Computed values

| Compound | Space group | System | Functional | Remark | Result |
|---|---|---|---|---|---|
| Al3Fe2Si | Fd-3m | substitutional Ga impurity at the Al site, 1 in 12 | GGA-PBEsol | - | density of states within about 0.4 eV of the Fermi level 0.599 states/eV per atom |
| Ga7InZn16Ag8S32 | I-42m | - | r2SCANh | - | calculated band gap 2.64 eV |
| In2NiIr2Nb3Mg | Amm2 | - | mBEEF | - | calculated band gap 0.00 eV |
| EuCrGeO5 | Pbam | - | r2SCAN+U shifted to the HSE06 gap | - | refractive index at 589 nm (along a) 2.30; refractive index at 589 nm (along b) 0.76; refractive index at 589 nm (along c) 2.69 |
| C15H18BrNO4S | P21 | - | r2SCAN+rVV10 | - | electron density of states mass 6.6 m_e; effective density of conduction states at 300 K 4.3e+20 per cm³; distance to the next conduction band 0.00 eV; hole mass 5.8 m_e; hole density of states mass 5.9 m_e; effective density of valence states at 300 K 3.6e+20 per cm³ |
| MgGeSe2 | P-3m1 | - | r²SCAN | - | field gradient's asymmetry (Se) 0.00 |
| BaSe2S | P-42_1m | -2% uniaxial strain along [100] | mBEEF | - | calculated band gap 1.58 eV |
| V6MoRh | Cmmm | - | r²SCAN | - | states at the Fermi level 0.76 per eV per atom |
| Ga5Sb3N6As2 | P3m1 | on the lattice of Ga5Al3N6As2 | GGA-PBEsol | - | lowest optical phonon at the zone centre (negative if imaginary) -41.55 cm⁻¹ |
| Al3Ga4Mo2 | C2/m | - | r²SCAN | - | reflectance (450 nm) 50 %; reflectance (550 nm) 49 %; reflectance (633 nm) 47 %; reflectance (650 nm) 47 % |
| Al3P2Sb | P3m1 | -2.4% uniaxial strain along [11-20], other dimensions held | mBEEF | - | energy relative to the unstrained cell 6.203 meV/atom; uniaxial stress, positive in tension -3.594 GPa |
| Sc2OSe2 | C2/m | at 600 K | r²SCAN | - | lattice thermal conductivity 3.5 W/(m K); isotopically pure lattice thermal conductivity 3.6 W/(m K); lattice thermal conductivity in 100 nm grains 2.6 W/(m K); lattice thermal diffusivity 1.8 mm²/s; isochoric heat capacity 1.97 MJ/(m³ K); heat capacity weighted anharmonic linewidth percent of frequency 3.6 |
| Al7Ba2Ge | P-4m2 | - | r²SCAN | - | phonon-limited resistivity at 300 K 24.3 μΩ cm |
| C2H8I3NSn | Pna2_1 | - | r2SCAN+rVV10 | - | field gradient Vzz (N) -1.13 ×10²¹ V/m²; field gradient's asymmetry (N) 0.96; quadrupole coupling size (N) 0.557 MHz; highest NQR line (N) 0.551 MHz; field gradient Vzz (Sn) -3.16 ×10²¹ V/m²; field gradient's asymmetry (Sn) 0.06 |
| AuLaN | P4/nmm | - | r²SCAN | - | electrons per atom (filled shells, N 2p) 3.9; band centre from the Fermi level (filled shells, N 2p) -1.87 eV |
| GaRh2Ba | R-3m | - | GGA-PBEsol | - | resistivity times mean free path, ρλ (in the basal plane) 11.79 10⁻¹⁶ Ω m²; resistivity times mean free path, ρλ (along c) 57.55 10⁻¹⁶ Ω m²; Poisson's ratio (Hill average) 0.339 |
| ZnTi6As2 | P-62m | - | r²SCAN | - | width of hyperbolic range 0.00 eV; mean interband ε2 from 800 to 2500 nm 32 |
| Be8PtTi3 | R3m | - | r²SCAN | - | states at Fermi level with spin-orbit coupling 0.31 per eV per atom; cohesive energy with spin-orbit coupling 4.53 eV/atom |
| AlNi3 | Fm-3m | - | HSE | without LO-TO splitting | highest zone-center phonon 322 cm⁻¹ |
| ilmenite-type MnGeO3 | R-3 | at 300 K | r2SCAN+U | - | lattice thermal conductivity within one 100 nm grain (a) 7.2 W/(m K); lattice thermal conductivity within one 100 nm grain (b) 7.2 W/(m K); lattice thermal conductivity within one 100 nm grain (c) 4.9 W/(m K) |
| C12H9ClN2O4S | Cc | - | r2SCAN+rVV10 | - | electrons per atom (filled shells, N 2p) 2.9; band centre from the valence band top (filled shells, N 2p) -6.10 eV; electrons per atom (filled shells, S 3p) 1.5; band centre from the valence band top (filled shells, S 3p) -7.39 eV; electrons per atom (filled shells, Cl 3p) 5.0; band centre from the valence band top (filled shells, Cl 3p) -2.69 eV |
| Al4Ni2ScY | Amm2 | - | r²SCAN | - | volume 16.7 Å³ per atom |
| amorphous Fe68Ti15B17 (at.%) | - | - | r²SCAN | a learned potential made the glass | harmonic heat capacity (100 K) 0.242 J/(g K); harmonic heat capacity (150 K) 0.343 J/(g K); harmonic heat capacity (200 K) 0.401 J/(g K); harmonic heat capacity (250 K) 0.437 J/(g K); harmonic heat capacity (300 K) 0.460 J/(g K); harmonic heat capacity (400 K) 0.487 J/(g K) |
| Be2Si2AsP3 | C2 | at 600 K | r²SCAN | - | lattice thermal conductivity 33 W/(m K); isotopically pure lattice thermal conductivity 34 W/(m K); lattice thermal conductivity in 100 nm grains 13 W/(m K); lattice thermal diffusivity 15 mm²/s; isochoric heat capacity 2.24 MJ/(m³ K); heat capacity weighted anharmonic linewidth percent of frequency 0.67 |